Simulation summary

tetragonal VBe<sub>8</sub>Sn<sub>7</sub>As<sub>16</sub> in I-4, No. 82 by r²SCAN -> net magnetization 0.00 μ_B/atom
monoclinic KLaRhO<sub>3</sub> in C2/m, No. 12 by r²SCAN -> net magnetization 0.00 μ_B/atom
trigonal RbAgFe<sub>2</sub>Br<sub>8</sub> in P-3, No. 147 by r²SCAN+U+rVV10 -> net magnetization 0.00 μ_B/atom
trigonal PrU<sub>2</sub>O<sub>6</sub> in P-3m1, No. 164 by r²SCAN (remark: 4f moments left out; the magnetic order is undecided) -> net magnetization 0.33 μ_B/atom
Sr2AlSbO5 in P4/nmm by r²SCAN -> net magnetization 0.00 μ_B/atom
RbLiCl2 in P3121 by r²SCAN -> net magnetization 0.00 μ_B/atom
tetragonal LuFeC<sub>2</sub> in P4/nmm, No. 129 by OFR2 -> net magnetization 0.22 μ_B/atom
Mn2AuC in R-3m, (11-20) surface, 4.3 Å film by HSE03 -> net magnetization 1.76 μ_B/atom